First-principles data

We ran DFT (r2SCAN) on Ti5BSb3 (P63/mcm, No. 193) and found that its conventional cell volume (18 atoms) is 302.2 Å³ and its volume per atom is 16.79 Å³.
When Sr2NbInO6 (Fm-3m, No. 225) is calculated with DFT-PBE, the cell volume V (Z = 4) is 561.5 Å³.
When YScIn2N4 (P4mm, No. 99) is calculated with DFT (r2SCAN), the unit-cell volume (Z = 1) is 103.1 Å³.
When Ge3C (P63mc, No. 186) is calculated with GFN1-xTB (tight binding), the unit-cell volume (8 atoms) is 148.6 Å³.